First-principles data

Ba2MgAu (Amm2) by r2SCAN → real part of the dielectric function at 633 nm -7.8, imaginary part of the dielectric constant at a wavelength of 633 nm 6.2